We ran HSE on the cobalt indium niobium sulfide CoInNbS<sub>3</sub> in No. 11 and found that its calculated bandgap energy is 0.70 eV.
When the actinium aluminum iodide AcAlI in No. 164 is calculated with r2SCAN+rVV10, the ΔH<sub>f</sub> is -1.11 eV atom⁻¹.
We ran r2SCAN with spin–orbit coupling on La<sub>2</sub>B<sub>2</sub>C<sub>3</sub> in No. 12 and found that its VB spin splitting is 0.00 meV, its k-linear spin-splitting coefficient of the valence band is 0.00 eV Å, its conduction-band spin splitting is 0.00 meV and its spin-splitting parameter α of the conduction band is 0.00 eV Å.
When Ba<sub>2</sub>Se<sub>2</sub>S in No. 2 is calculated with PET-OMat-S (machine-learned potential), the ΔH<sub>f</sub> is -1.57 eV atom⁻¹.
We ran r²SCAN on Ac2PuH8 in Immm and found that its CBM effective mass is 3.60 m_0.
We ran r2SCAN shifted to the HSE06 gap on YScO<sub>2</sub>S in No. 11 and found that its static refractive index n(0) is 2.15, its optical permittivity ε<sub>opt</sub> is 4.63, its refractive index at 589 nm is 2.22, its Δn (long-wavelength limit) is 0.116, its birefringence value (Δn) at λ = 589 nm is 0.135 and its V<sub>d</sub> is 23.
We ran r²SCAN on TeO<sub>3</sub> in No. 62 (absolute temperature 300 K) and found that its κ<sub>lat</sub> (a axis) is 42 W/mK, its lattice thermal conductivity along the b axis is 41 W/mK and its phonon thermal conductivity parallel to c is 40 W/mK.
We ran r²SCAN on the titanium gallium nitride Ti<sub>2</sub>GaN in No. 194 and found that its elastic shear modulus is 121 GPa and its Young's modulus E is 294 GPa.